First-principles data

Formula	Space group	Functional	Result
calcium arsenide CaAs	P-62m	r²SCAN	cell volume V 317.9 Å³; number of atoms in the cell 12; volume per atom 26.49 Å³
cubic strontium chloride	-	PET-OMAD-S+D3(BJ) (machine-learned potential)	unit cell volume 318.0 Å³; number of atoms in the cell 12
CsCrI3 (cesium chromium triiodide)	Pbcn	r2SCAN+rVV10	volume of the conventional unit cell 775.2 Å³; number of formula units Z 4; volume per atom 38.76 Å³
molybdenum iridium germanide Mo4Ir5Ge	Cmcm	r²SCAN	unit cell volume 590.0 Å³; number of formula units Z 4